Calculated properties

r2SCAN+D4+SOC run on Ba-Au compound Ba3Au [R-3m] finished: unit cell volume (hexagonal axes) = 650.9 Å³, number of formula units Z = 3, volume per atom = 54.24 Å³
PET-OMAD-S (machine-learned potential) run on Ta2Ru5 [R-3m] finished: unit cell volume (hexagonal axes) = 306.1 Å³, number of formula units Z = 3, volume per atom = 14.58 Å³
MACE-MPA-0 (machine-learned potential) run on Sc4O [Cmce] finished: cell volume = 387.8 Å³, number of formula units Z = 4
EAM (force field) run on Ti-Ta compound TiTa3 [Cmmm] finished: volume of the unit cell (8 atoms) = 143.9 Å³, volume per atom = 17.98 Å³
PET-OMAD-S (machine-learned potential) run on Ag-Cu-Ni-In compound Ag3Cu2NiIn2 [R3m] finished: conventional cell volume (hexagonal axes) = 372.8 Å³, number of atoms in the cell = 24, volume per atom = 15.53 Å³
MACE-MPA-0 (machine-learned potential) run on scandium lutetium tantalum oxide ScLuTa2O8 [P2] finished: unit cell volume = 147.9 Å³, number of formula units Z = 1
DFT-r2SCAN run on Sc-Cd-Ag compound ScCdAg2 [P4mm] finished: cell volume = 77.40 Å³, number of formula units Z = 1
DFT-r2SCAN run on Ir3PdGeSi3 [Pm] finished: unit-cell volume (Z = 1) = 118.0 Å³, volume per atom = 14.75 Å³
DFT-r2SCAN run on Th4Ir7Cu [R-3m] finished: unit cell volume (hexagonal axes, Z = 3) = 668.9 Å³
r2SCAN+U run on orthorhombic manganese orthovanadate finished: volume of the unit cell (Z = 4) = 618.8 Å³
DFT-r2SCAN run on NaSc2Ti6Mo2N11 [R-3m] finished: conventional cell volume (hexagonal axes, 66 atoms) = 664.0 Å³
DFT-r2SCAN run on lanthanum copper germanide LaCuGe [P6_3/mmc] finished: unit cell volume = 132.2 Å³, number of formula units Z = 2
DFT-r2SCAN run on gallium aluminum antimonide GaAl3Sb4 [Amm2] finished: unit cell volume (16 atoms) = 470.2 Å³
DFT-r2SCAN run on V3Mn2ReCo3Pt3 [P-1] (remark: doubtful) finished: unit-cell volume = 161.0 Å³, number of atoms in the cell = 12, volume per atom = 13.42 Å³
DFT-PBEsol run on Mn-Fe-Pd compound MnFe4Pd5 [P2/m] finished: volume of the unit cell (10 atoms) = 134.0 Å³
r2SCAN+rVV10 run on Tl3BS3 [R3m] finished: cell volume (hexagonal axes, 21 atoms) = 531.5 Å³
DFT-r2SCAN run on La-Mg-Ni-Al compound LaMg2NiAl [P4/mmm] finished: unit-cell volume (Z = 1) = 107.5 Å³
DFT-r2SCAN run on MgZn3Po4 [P-43m] finished: conventional cell volume (8 atoms) = 263.8 Å³, volume per atom = 32.98 Å³
r2SCAN+rVV10 run on LiSb2F7 [Pnma] finished: cell volume V (40 atoms) = 566.0 Å³
MACE-MPA-0 (machine-learned potential) run on Ru-Co-Ni-Al compound RuCo2Ni2Al5 [P4mm] finished: cell volume (Z = 1) = 122.1 Å³, volume per atom = 12.21 Å³
DFT-PBE run on Mg3ZnO4 [Pm-3m] finished: unit cell volume = 79.19 Å³, number of atoms in the cell = 8
DFT-r2SCAN run on cesium thallium oxide Cs4Tl2O [R-3m] finished: unit-cell volume (hexagonal axes) = 2615 Å³, number of atoms in the cell = 63
PBE+D3(BJ) run on Bi2S3 (bismuth sulfide) [R-3m] finished: volume of the conventional unit cell (hexagonal axes) = 381.0 Å³, number of atoms in the cell = 15
DFT-PBE run on zirconium niobium oxide ZrNbO4 [P-4m2] finished: conventional cell volume = 66.65 Å³, number of atoms in the cell = 6
DFT-PBEsol run on Co-Fe compound Co3Fe [P6_3/mmc] finished: unit cell volume = 84.59 Å³, number of formula units Z = 2
DFT-r2SCAN run on KLiSe2O7 [P-1] finished: cell volume (Z = 2) = 313.9 Å³, volume per atom = 14.27 Å³
r2SCAN+rVV10 run on PbHf3Si4O16 [P-4m2] finished: unit cell volume (Z = 1) = 261.4 Å³
DFT-r2SCAN run on Ba4Au9Al13 [P-6m2] finished: conventional cell volume (Z = 1) = 544.7 Å³, volume per atom = 20.95 Å³
MACE-MPA-0 (machine-learned potential) run on ZrAsSe [Immm] finished: unit-cell volume = 252.3 Å³, number of formula units Z = 4
DFT-r2SCAN run on CaSnO3 (calcium stannate) [R3c] finished: cell volume (hexagonal axes, 30 atoms) = 379.1 Å³, volume per atom = 12.64 Å³
DFT-r2SCAN run on body-centered tetragonal indium finished: unit-cell volume (2 atoms) = 52.86 Å³
DFT-PBE run on gallium aluminum antimonide GaAl2Sb3 [Imm2] finished: unit-cell volume (Z = 2) = 364.1 Å³, volume per atom = 30.35 Å³